DFT-HSE06 run on As1 Ca1 Ga1 O1 [P63mc] finished: volume of the unit cell = 152.2 Å³, number of formula units Z = 2
DFT (LDA) run on ordered CdSe0.5Te0.5 [I-42d] finished: volume of the unit cell = 486.5 Å³, number of atoms in the cell = 16
DFT-r2SCAN run on half-Heusler MnIrSn finished: volume of the unit cell = 231.0 Å³, number of formula units Z = 4, volume per atom = 19.25 Å³
DFT-PBEsol run on Ge4 Se2 Sn1 Te3 [R3m] finished: volume of the unit cell (hexagonal axes, 30 atoms) = 757.7 Å³
DFT-HSE06 run on Li2 Pb1 Sn1 [F-43m] finished: volume of the unit cell (Z = 4) = 386.7 Å³, volume per atom = 24.17 Å³
DFT-r2SCAN run on 2H-YCuO2 finished: volume of the unit cell = 122.5 Å³, number of formula units Z = 2, volume per atom = 15.31 Å³
DFT-PBEsol run on HfZrS4 [P21/m] finished: volume of the unit cell = 233.1 Å³, number of formula units Z = 2
DFT-PBEsol run on Mn2SiMoC4 [P3m1] finished: volume of the unit cell (Z = 1) = 86.27 Å³, volume per atom = 10.78 Å³
SevenNet-0 (machine-learned potential) run on Hf2 Mo1 N3 [P-3m1] finished: volume of the unit cell (6 atoms) = 67.27 Å³
PET-OMat-S (machine-learned potential) run on Ni2 Se3 [R-3c] finished: volume of the unit cell (hexagonal axes, 30 atoms) = 523.2 Å³
DFT-PBEsol run on As4 Hg2 Si1 Sn1 [I-42m] finished: volume of the unit cell = 417.9 Å³, number of atoms in the cell = 16
MS2 run on Au1 Pt1 [Pmmn] finished: volume of the unit cell (4 atoms) = 63.38 Å³
BLYP run on hemimorphite (Zn4Si2O7(OH)2·H2O) finished: volume of the unit cell (40 atoms) = 491.2 Å³, volume per atom = 12.28 Å³
DFT-r2SCAN run on HfZrTi2Si3Ge [Pm] finished: volume of the unit cell (8 atoms) = 131.0 Å³
DFT-HSE06 run on S1 Se2 Zn3 [Cc] finished: volume of the unit cell (24 atoms) = 529.0 Å³
DFT-HSE06 run on ε-FeSi finished: volume of the unit cell = 84.11 Å³, number of atoms in the cell = 8
PBE+U run on F9 Fe1 Rb1 Zn3 [P-6c2] finished: volume of the unit cell (28 atoms) = 530.9 Å³, volume per atom = 18.96 Å³
DFT-HSE06 run on Cr1 K2 O2 [P-3m1] finished: volume of the unit cell = 94.59 Å³, number of formula units Z = 1, volume per atom = 18.92 Å³
DFT-PBE run on Al2 C1 O1 Ti4 [P-3m1] finished: volume of the unit cell = 108.4 Å³, number of atoms in the cell = 8
DFT-r2SCAN run on Cu4 Hf1 Zn5 [P4/mmm] finished: volume of the unit cell (Z = 1) = 134.9 Å³
r²SCAN+rVV10 run on Co1 Mg2 Se3 [Pmmn] finished: volume of the unit cell (Z = 4) = 480.2 Å³, volume per atom = 20.01 Å³
vdW-DF-cx run on Co6 Ge4 Si2 Zr1 [P-6m2] finished: volume of the unit cell = 164.8 Å³, number of formula units Z = 1, volume per atom = 12.68 Å³
DFT-r2SCAN run on Zr7Sn15TaTcO48 [P1] finished: volume of the unit cell (72 atoms) = 879.8 Å³
r²SCAN+U run on F8 K2 Np1 [I4/mmm] finished: volume of the unit cell (Z = 2) = 425.0 Å³, volume per atom = 19.32 Å³
DFT-HSE06 run on Ca4 Cd1 O5 [I4/m] finished: volume of the unit cell = 272.2 Å³, number of atoms in the cell = 20, volume per atom = 13.61 Å³
PET-OMat-S (machine-learned potential) run on Au6 Cu2 Ti3 Zr1 [I4mm] finished: volume of the unit cell = 403.1 Å³, number of formula units Z = 2
vdW-DF3-opt2 run on Al2 Mg1 S4 [R-3m] finished: volume of the unit cell (hexagonal axes, 21 atoms) = 432.5 Å³
RPBE run on EuAuSb [P63/mmc] finished: volume of the unit cell (Z = 2) = 170.7 Å³
DFT-r2SCAN run on B2 Cs1 O6 Ta1 [R-3m] finished: volume of the unit cell (hexagonal axes, Z = 3) = 429.3 Å³
DFT-r2SCAN run on Ga1 N5 Sc4 [Immm] finished: volume of the unit cell = 222.1 Å³, number of formula units Z = 2
DFT-r2SCAN run on As2 Ga1 In4 Sb3 [Imm2] finished: volume of the unit cell (20 atoms) = 624.3 Å³
r²SCAN+rVV10 run on ZnAs2O4 [P21/c] finished: volume of the unit cell (Z = 4) = 394.8 Å³